First-principles data

monoclinic Mg2Ta7H11 (magnesium tantalum hydride) (Cm) was studied in r2SCAN meta-GGA, where its net magnetization equals 0.00 μB per atom.
RaBaN2H2 (P21/m) was studied in at 0 K, the Pockels tensor, where its maximum rij^S equals 0.00 pm/V, its maximum clamped EO figure of merit n³r/εr (εr in the field direction) equals 0.00 pm/V and its constant-strain EO figure of merit n³r in the most favorable direction equals 0.0 pm/V.
Sb2STe2 (R3m) was studied in PBE+D3(BJ), where its hole eff. mass (directional harmonic avg.) equals 0.181 m0, its Hill shear modulus equals 25.32 GPa, its Young's modulus (Voigt–Reuss–Hill average) equals 63.12 GPa, its C11 equals 85.52 GPa and its C12 equals 26.41 GPa.
orthorhombic Pd2As (palladium arsenide) (Cmc21) was studied in r2SCAN meta-GGA, where its α_sol (flat surface) equals 39 %, its plasmonic quality factor −ε1/ε2 at 532 nm equals 0.18, its reflectivity at 532 nm equals 55 %, its visible light transmittance of a film 10 nm thick equals 24 % and its 532 nm reflectivity contrast between light polarizations equals 5 points.
tetragonal TiIrNiAl intermetallic (P4mm) was studied in DFT (PBEsol) (remark: without LO-TO splitting), where its ω_max(Γ) equals 356 cm⁻¹.
Within DFT-LDA, hexagonal CuIr intermetallic (P-6m2) is found to have a C33 of 425.6 GPa, a C44 of 66.59 GPa, a Hill-averaged Poisson ratio of 0.340, a vL (polycrystal) of 5.021 km s⁻¹, a transverse elastic wave velocity in the polycrystal of 2.471 km s⁻¹ and a θD from elastic constants of 354.0 K.
orthorhombic BaSrHf2O6 (barium strontium hafnium oxide) (Pmc21) was studied in HSE06 hybrid DFT, where its calculated lowest direct bandgap equals 5.49 eV.
Within r2SCAN meta-GGA, Ir (+3% biaxial strain parallel to (001)) is found to have a basal-plane resistivity scaling figure of merit (ρ0λ) of 3.656 10⁻¹⁶ Ω m², a ρλ figure of merit for c-axis transport of 4.143 10⁻¹⁶ Ω m², a ΔE vs. the undeformed cell of 48.75 meV/atom and a mean in-plane stress σ∥ (positive = tensile) of 17.62 GPa.
Within DFT (PBEsol), tetragonal MgZn2O3 (magnesium zinc oxide) (I4/mmm) (-2.25% [001] uniaxial strain) is found to have a lowest optical-branch frequency at the BZ center (negative for an imaginary mode) of 125.8 cm⁻¹, an average κL at 300 K of 11.46 W m-1 K-1, a κL perpendicular to c at 300 K of 11.86 W m-1 K-1 and an average lattice thermal conductivity of the isotopically pure crystal at 300 K of 11.60 W m-1 K-1.
trigonal Na3LiTi2O6 (sodium lithium titanium oxide) (P3112) was studied in HSE06, of the electrons alone, at long wavelengths, where its refractive index n equals 1.926 and its birefringence equals 0.286.
GaBPSb (P3m1) (+3% biaxial strain in the (0001) plane) was studied in DFT (PBEsol) (remark: doubtful), where its out-of-plane strain ε⊥ for the (0001) orientation equals -0.534 %.
Within r2SCAN meta-GGA, monoclinic NbOCl2 (C2) is found to have an electronic dielectric constant of 4.72.
hexagonal NaNbSe2 (sodium niobium selenide) (P63/mmc) was studied in PET-OMAD, where its MLIP-predicted thermal pressure coefficient αK_T at 300 K equals 2.49 MPa/K.
tetragonal TaGa3 intermetallic (I4/mmm) (-1.2% biaxial strain parallel to (001)) was studied in DFT (PBEsol), where its mean density of states in a window of roughly ±0.2 eV centred on EF equals 0.188 states/eV per atom, its mean magnitude of the group velocity on the Fermi surface equals 3.943 10⁵ m/s, its bare in-plane plasma frequency ωp,ab equals 2.730 eV, its intraband plasma frequency ωp (E ∥ c) equals 2.875 eV, its basal-plane resistivity scaling figure of merit (ρ0λ) equals 39.61 10⁻¹⁶ Ω m² and its ΔE vs. the undeformed cell equals 4.867 meV/atom.
SrBeI4 (I41/a) was studied in r2SCAN+rVV10, averaged at 300 K, where its mean hole effective mass mh* equals 1.86 m0.
tetragonal Ta3MnFe2 intermetallic (P4/mmm) was studied in r2SCAN with spin-orbit coupling, self-consistent, where its K (self-consistent r2SCAN+SOC) equals 3.18 MJ/m³ and its MCA energy per magnetic atom calculated self-consistently with r²SCAN equals 0.850 meV.